Computed values

Within DFT-r2SCAN, ZnGaAlO₄ [Imma] is found to have a ρ_calc of 5.44 g/cm3, an energy relative to competing phases of 8 meV/atom and a cohesive energy per atom of 5.20 eV per atom.
Within r²SCAN with HSE06 band edges, Pm on the Cd site in wurtz-stannite Ag₂CdGeS₄ (under the most favorable growth conditions for the defect) (remark: further charges may be stable) is found to have a defect formation enthalpy with the Fermi energy at midgap of 0.84 eV.